At the GGA-PBEsol level, CrPdFe2Ni2 (Imm2) (remark: not the ground state; doubtful: two programs disagree under PBEsol) shows a net magnetic moment of 0.51 μB per atom.
According to r²SCAN, the (10-13) surface of Hf2Mo3Si (P63/mmc) has a surface energy of 2.58 J/m².
According to r2SCAN+rVV10 with HSE06 band edges, the point defect V_Si in Tl4SiS4 (Cc, #9) (remark: further charges may be stable) has a transition level above valence band (+2/0) of 0.73 eV, a transition level below conduction band (+2/0) of 1.72 eV, a transition level above valence band (0/-2) of 1.09 eV, a transition level below conduction band (0/-2) of 1.36 eV, a transition level above valence band (-2/-4) of 1.55 eV and a transition level below conduction band (-2/-4) of 0.89 eV.
According to DFT-LDA, diiron silicide (Fe2Si) (P-3m1, #164) (+1.6% axial strain in the [0001] direction) has a net magnetic moment of 0.64 μB per atom.
At the r²SCAN level, Lu3In on amorphous SiO2 (remark: a learned potential made the glass) shows an effective work function of 3.438 eV, a work function of the parted electrode of 3.051 eV and a unrelaxed work of separation of 2.368 J/m².
According to r²SCAN, Zr3C2N (C2/c) has a volume of 12.7 Å³ per atom.
At the r2SCAN+U level, V4O7F5 (P1, #1) shows a mean electron effective mass of 2.10 electron masses.
At the r2SCAN+U and HSE06 level, ZrVSi2O7 (C2, #5) (remark: signs depend on the cell's orientation) shows a piezoelectric strain coefficient (d14) of -2.4 pC/N, a piezoelectric strain coefficient (d16) of -0.4 pC/N, a piezoelectric strain coefficient (d21) of 0.6 pC/N, a piezoelectric strain coefficient (d22) of 0.3 pC/N, a piezoelectric strain coefficient (d23) of 1.0 pC/N and a piezoelectric strain coefficient (d25) of -2.1 pC/N.
At the r2SCAN+rVV10 with HSE06 band edges level, the point defect S_i in high-temperature germanium disulfide (at the allowed chemical potentials that minimize its formation energy) shows a formation energy with Fermi level at valence band top (charge +2) of -0.39 eV, a formation energy with Fermi level at valence band top (charge +1) of 0.06 eV, a formation energy with Fermi level at valence band top (charge 0) of 0.63 eV, a formation energy with Fermi level at valence band top (charge -1) of 4.14 eV and a formation energy with Fermi level at valence band top (charge -2) of 7.22 eV.
At the r²SCAN level, ScTi2Ga2 (P4/mbm, #127) shows a mean Bader basin volume (Sc) of 13.1 Å³, a mean Bader basin volume (Ti) of 14.3 Å³ and a mean Bader basin volume (Ga) of 23.5 Å³.
At the r2SCAN+rVV10 shifted to the HSE06 gap level, RbGdTe2 (R-3m, #166) shows a refractive index at long wavelengths of 2.48, an electronic permittivity of 6.17, a refractive index at 589 nm of 2.84, a birefringence at long wavelengths of 0.166, a birefringence at 589 nm of 0.389 and an onset of direct absorption at 1 per μm of 2.27 eV.
According to r2SCAN+rVV10 with HSE06 band edges, the point defect N_S in wurtzite cadmium sulfide (P63mc, #186) has a transition level above valence band (0/-1) of 0.64 eV and a transition level below conduction band (0/-1) of 1.59 eV.